* (001)-oriented InVO2F4 surface [P21/m, monoclinic]: HSE06, as a correction to r²SCAN+rVV10 (remark: the crystal distorts in a learned potential) surface ionisation energy calculated with HSE06 10.75 eV, EA (HSE06, most stable surface) 5.68 eV